monoclinic Cs2Ag2PdBr6 (C2/m, No. 12); r2SCAN+rVV10; energy above the convex hull: 22 meV/atom; E_coh: 2.96 eV atom⁻¹; ρ_calc: 5.07 g/cc
orthorhombic YbCdTiSbO7 (Imma, No. 74); r2SCAN; energy above the convex hull: 0.0 meV/atom; E_coh: 5.26 eV atom⁻¹; ρ_calc: 7.15 g/cc; formation energy per atom including spin-orbit coupling: -2.515 eV atom⁻¹
monoclinic C7H6O2S5 (P2_1, No. 4); r2SCAN+rVV10; energy above the convex hull: 288 meV/atom; E_coh: 4.52 eV atom⁻¹; ρ_calc: 1.87 g/cc
tetragonal Cs5AgBr4 (I4/mmm, No. 139); r2SCAN+rVV10; energy above the convex hull: 84 meV/atom; E_coh: 2.86 eV atom⁻¹; ρ_calc: 3.79 g/cc